First-principles data

Calculations on a CuOTl(1 0 1) slab in I-4m2 with r²SCAN+U yield a surface formation energy of 0.30 J m⁻².
With DFT (r2SCAN), we obtain for a BaLaSi2(0 1 0) slab in Cmcm a surface formation energy of 0.49 J m⁻².
With DFT (r2SCAN), we obtain for a BeO4SiZn(10-11) slab in R3 a surface formation energy of 1.33 J m⁻².
With DFT-LDA, we obtain for a Ge2HfNi(1 0 0) slab in Pmn21 (5.8-Å-thick slab) (remark: doubtful: it includes the strain energy of another functional's geometry) a surface formation energy of 1.63 J m⁻².
Calculations on a B3CoMo3(1 0 0) slab in Cmcm (B3CoMo3-terminated, with B3CoMo3 beneath) with DFT (r2SCAN) yield a surface formation energy of 4.05 J m⁻².
With r²SCAN+rVV10, we obtain for a thallium triiodide(02-21) slab in P-3c1 a surface formation energy of 0.23 J m⁻².
Calculations on a (0 1 0)-oriented surface of Y-124 (Y-124) with DFT (r2SCAN) yield a surface formation energy of 0.83 J m⁻².
With hybrid DFT (HSE06), we obtain for the (11-20) surface of Cs2PdTeO6 in P-3m1 (9.6 Å film) a surface formation energy of 0.25 J m⁻².
Calculations on a CuLiNaP(2 0 1) slab in Pmn21 with DFT (r2SCAN) yield a surface formation energy of 0.52 J m⁻².
With DFT (r2SCAN), we obtain for a C27NiSi26(10-11) slab in F-43m a surface formation energy of 3.12 J m⁻².
Calculations on a Fe3Si2Y(30-31) slab in P6/mmm with DFT (r2SCAN) yield a surface formation energy of 2.00 J m⁻².
Calculations on a Ca3Pd7Si4(0 0 1) slab in C2/m (terminated by a half-occupied layer of Pd, with Pd and Ca beneath) with DFT (r2SCAN) yield a surface formation energy of 1.26 J m⁻².
With TM, we obtain for the (11-20) surface of ZrAuIn in P63mc (11.4 Å film) (remark: doubtful: it includes the strain energy of another functional's geometry) a surface formation energy of 1.82 J m⁻².
Calculations on a C4Er3Ru(1 1 4) slab in Immm with DFT (r2SCAN) yield a surface formation energy of 1.63 J m⁻².
With optPBE-vdW, we obtain for an AlCu2Ti(10-10) slab in P63/mmc (3.5-Å-thick slab) (remark: doubtful: it includes the strain energy of another functional's geometry) a surface formation energy of 2.01 J m⁻².
With DFT (r2SCAN), we obtain for the (130) surface of MnFe2 in Cmcm a surface formation energy of 1.85 J m⁻².
With DFT (r2SCAN), we obtain for a GaLa2O6Sc(1 1 2) slab in P21/c a surface formation energy of 1.20 J m⁻².
With WC, we obtain for a CuRh2W(1 0 0) slab in I4/mmm (5.8-Å-thick slab) (remark: doubtful: it includes the strain energy of another functional's geometry) a surface formation energy of 3.11 J m⁻².
Calculations on an AlN7O2RaSi5(1 0 1) slab in P1 with DFT (r2SCAN) yield a surface formation energy of 2.07 J m⁻².
With r²SCAN+rVV10, we obtain for the (110) surface of SnP2O6 in P21/c (ending in O over O, P, 3 O, PO, SnO, PO and P) a surface formation energy of 0.36 J m⁻².
Calculations on the (10-13) surface of Zn2Ti3O8 in P63mc with r²SCAN+U yield a surface formation energy of 1.01 J m⁻².
Calculations on a F2HLi(10-10) slab in R-3m (4.3-Å-thick slab) with TM (remark: doubtful: it includes the strain energy of another functional's geometry) yield a surface formation energy of 0.71 J m⁻².
Calculations on an OTeZr(0 0 1) slab in P4/nmm with DFT (r2SCAN) yield a surface formation energy of 0.05 J m⁻².
Calculations on a CoFeTi(0 1 1) slab in Imma with DFT (r2SCAN) yield a surface formation energy of 2.60 J m⁻².
With r²SCAN+U, we obtain for the (010) surface of YNi2ScO7 in Imma (no spin) a surface formation energy of 2.06 J m⁻².
With r²SCAN+rVV10, we obtain for the (0001) surface of GaAlS3 in P321 a surface formation energy of 0.11 J m⁻².
Calculations on a Mg2Pd3Sn(10-10) slab in P-3m1 (terminated by a half-occupied layer of PdSn, with MgPd beneath) with DFT (r2SCAN) yield a surface formation energy of 1.25 J m⁻².
With r²SCAN+rVV10, we obtain for an AlAs2Cs3(1 0 -1) slab in P21/c (Cs-terminated, with Cs and 2 Cs beneath) a surface formation energy of 0.28 J m⁻².
Calculations on the (0001) surface of In2SeS in P3m1 with r²SCAN+rVV10 yield a surface formation energy of 0.08 J m⁻².
Calculations on the (100) surface of Bi3ScSe6 in P21/m (ending in BiSe over Se) with r²SCAN+rVV10 yield a surface formation energy of 0.41 J m⁻².
With DFT (r2SCAN), we obtain for the (131) surface of ScGe3 in Cmcm a surface formation energy of 0.96 J m⁻².
With DFT (r2SCAN), we obtain for the (20-1) surface of jeppeite (K2Ti6O13) in C2/m a surface formation energy of 0.76 J m⁻².